Computed values

- ThZr₂Co₉ intermetallic in R3̄m, (101̄1)-oriented surface: r2SCAN meta-GGA work function Φ 3.27 eV
- Zr4GaN2 in Cmcm, (023) surface: r2SCAN meta-GGA work function Φ 3.38 eV
- zirconium manganese silicide ZrMnSi₂ in Immm, (011)-oriented surface, Si termination above Mn: r2SCAN meta-GGA work function Φ 4.45 eV
- NiGe4As2 in Pnma, (111) surface, no spin: r2SCAN meta-GGA work function Φ 4.76 eV
- niobium platinum germanide NbPtGe in Pnma, (010)-oriented surface, 5.9 Å slab: r2SCAN+SOC work function Φ 4.52 eV
- AuCu₂ intermetallic in I4/mmm, (110)-oriented surface, 6.5 Å slab: WC work function Φ 5.08 eV